(100)-oriented Tl₂GeTe₄ surface (Pnma) by r2SCAN+rVV10 => surface formation energy 0.29 J/m^2
SrMgCu (C2/m) by DFT (r2SCAN) => elastic modulus c44 22.1 GPa, elastic modulus c55 5.4 GPa, elastic modulus c66 21.1 GPa, elastic modulus c15 5.9 GPa, elastic modulus c25 1.6 GPa, elastic modulus c35 -5.4 GPa